Lu2 N1 Sn1 in P63/mmc by PBEsol => cell volume V (8 atoms) 147.9 Å³
BaSrCdMoO6 in F-43m by HSE06 => volume of the unit cell 564.6 Å³, number of atoms in the cell 40, volume per atom 14.12 Å³
RuIr in Pmma by LDA => unit cell volume 53.80 Å³, number of atoms in the cell 4, volume per atom 13.45 Å³
pyrite-type RhSe2 by r²SCAN+rVV10 => volume of the conventional unit cell (12 atoms) 218.8 Å³
Ba2TiSnO6 in P4/mmm by PBEsol => conventional cell volume (Z = 1) 132.9 Å³, volume per atom 13.29 Å³
SmYFe8B2 in P6/mmm by PBE => unit cell volume (12 atoms) 157.6 Å³
LaOBr in P4/nmm by HSE06 => cell volume V 137.8 Å³, number of formula units Z 2
Co2 F6 Sn1 in C2/c by r²SCAN+U+rVV10 => volume of the conventional unit cell 452.5 Å³, number of atoms in the cell 36, volume per atom 12.57 Å³
A-site-ordered BaLaMn2O6 by r2SCAN => cell volume V (10 atoms) 118.7 Å³
Hf5 N6 Nb1 in P-3m1 by r2SCAN => unit cell volume (Z = 1) 136.4 Å³, volume per atom 11.37 Å³
Bi2 Co1 Fe1 O6 in I4mm by r²SCAN+U => unit cell volume 264.4 Å³, number of formula units Z 2
Cs1 F6 Ga1 Hg1 in P312 by HSE06 => volume of the unit cell (Z = 1) 181.7 Å³
Co2 In3 Mn1 in P4/mmm by PBEsol => volume of the unit cell 91.12 Å³, number of atoms in the cell 6
Ag2 Mg8 Ni1 in C2/m by r2SCAN => unit cell volume (22 atoms) 424.6 Å³
In4 S1 Se3 in Pm-3m by r²SCAN+rVV10 => cell volume V 193.4 Å³, number of formula units Z 1
Li2ZnPdF8 in Cmmm by r2SCAN => volume of the unit cell (Z = 2) 266.9 Å³